First-principles data

| crystal | symmetry | system | method | computed band gap [eV] | measured |
|---|---|---|---|---|---|
| Ti4C | Pm-3m | - | HISS | 0.0 | - |
| Ga2PtIrCo2Mn2 | P-4m2 | - | r2SCAN | 0.0 | - |
| AuNbS3 | Cmcm | - | r2SCAN | 0.0 | - |
| krypton | Fm-3m | - | HSEsol | 8.6 | Kr (solid, Fm-3m): band gap 11.61 eV |
| chalcopyrite copper indium sulfide | I-42d | based on the r2SCAN crystal structure | LC-ωPBE | 5.9 | band gap 1.53 eV (bulk) |
| InHf4C2Sb | P-6m2 | (11-20) surface plane, 8.3 Å thick film | HSE06 | 0.0 | - |
| FeScIrO6 | P-31c | - | HSE06 | 1.2 | - |
| chalcopyrite CdSnAs2 | I-42d | +2% uniaxial strain along [100] | vdW-DF-C09 | 0.0 | unstrained CdSnAs2 (chalcopyrite, I-42d): band gap 0.26 eV (0 K) |